Computed values

Within r2SCAN, Ba2Co12Si7 (space group P-6) is found to have an energy above hull of 207 meV/atom, a cohesive energy of 4.59 eV/atom, a states at Fermi level of 0.66 per eV per atom, an unenhanced Sommerfeld coefficient of 32.6 mJ/(mol K²) and a density of 6.91 g/cm³.
Sc4SiSe2S (space group P2/m) was studied in r2SCAN, where its energy above hull equals 13 meV/atom, its cohesive energy equals 5.28 eV/atom, its states at Fermi level equals 0.38 per eV per atom, its unenhanced Sommerfeld coefficient equals 7.20 mJ/(mol K²) and its density equals 4.17 g/cm³.
Pt3Ru (space group Pmmm) was studied in r2SCAN, where its lowest optical phonon at the zone centre (negative if imaginary) equals 89.98 cm⁻¹, its mean linear thermal expansion coefficient at 300 K equals 8.397 10⁻⁶/K, its mean Grüneisen parameter at 300 K equals 2.621, its heat capacity at constant pressure at 300 K equals 101.56 J/(mol K) and its entropy at 298.15 K equals 152.16 J/(mol K).
Within r2SCAN, Ca2ZnMoO6 (space group R3) is found to have an isochoric heat capacity (50 K) of 31 J/(mol K), an isochoric heat capacity (100 K) of 87 J/(mol K), an isochoric heat capacity (200 K) of 161 J/(mol K), an isochoric heat capacity (298 K) of 197 J/(mol K), an isochoric heat capacity (600 K) of 233 J/(mol K) and an isochoric heat capacity (1000 K) of 243 J/(mol K).
AgPd4Sb (space group C2/m) was studied in r2SCAN, where its energy above hull equals 59 meV/atom, its cohesive energy equals 3.89 eV/atom, its states at Fermi level equals 0.40 per eV per atom, its unenhanced Sommerfeld coefficient equals 5.70 mJ/(mol K²), its density equals 11.22 g/cm³ and its formation energy with spin-orbit coupling equals -0.247 eV/atom.
IrNi4 (space group I4/m) was studied in r2SCAN, where its energy above hull equals 13 meV/atom, its cohesive energy equals 5.14 eV/atom, its states at Fermi level equals 1.25 per eV per atom, its unenhanced Sommerfeld coefficient equals 14.70 mJ/(mol K²), its density equals 12.43 g/cm³ and its formation energy with spin-orbit coupling equals 0.000 eV/atom.
Within PBEsol+DMFT at 600 K with a fixed double counting, FeSiB (space group Cmcm) (double counting: fixed, bands: pbesol, kelvin: 600) is found to have a magnetic ions' share of the states at the poorer edge of the gap by DMFT, taken as 0 if there is no gap or a wide band sets it of 0.00 % and an electronic heat capacity coefficient by DMFT of 11.88 mJ/(mol K²).
Within PBEsol, YInSc2N4 (space group Cmmm) is found to have a lowest optical phonon at the zone centre (negative if imaginary) of 119.6 cm⁻¹, a mean linear thermal expansion coefficient at 300 K of 10.13 10⁻⁶/K, a mean Grüneisen parameter at 300 K of 2.144, a heat capacity at constant pressure at 300 K of 164.32 J/(mol K) and an entropy at 298.15 K of 162.32 J/(mol K).
Within r2SCAN, Zn4Pd3MgSr2 (space group P-4m2) is found to have an energy above hull of 56 meV/atom, a cohesive energy of 2.83 eV/atom, a states at Fermi level of 0.43 per eV per atom, an unenhanced Sommerfeld coefficient of 10.2 mJ/(mol K²) and a density of 6.35 g/cm³.
InGa4Sn2 (space group C2/c) was studied in r2SCAN, where its energy above hull equals 90 meV/atom, its cohesive energy equals 2.81 eV/atom, its states at Fermi level equals 0.28 per eV per atom, its unenhanced Sommerfeld coefficient equals 4.62 mJ/(mol K²), its density equals 6.31 g/cm³ and its formation energy with spin-orbit coupling equals 0.091 eV/atom.
Within r2SCAN, RhZnCuF6 (space group P42nm) is found to have a vibrational entropy (50 K) of 18.0 J/(mol K), a vibrational entropy (100 K) of 64.8 J/(mol K), a vibrational entropy (200 K) of 159.3 J/(mol K), a vibrational entropy (298 K) of 232.2 J/(mol K), a vibrational entropy (600 K) of 377.1 J/(mol K) and a vibrational entropy (1000 K) of 488.7 J/(mol K).
Within r2SCAN, IrCo (space group P2/m) is found to have an energy above hull of 52 meV/atom, a cohesive energy of 5.87 eV/atom, a states at Fermi level of 1.02 per eV per atom, an unenhanced Sommerfeld coefficient of 4.80 mJ/(mol K²), a density of 16.51 g/cm³ and a formation energy with spin-orbit coupling of 0.045 eV/atom.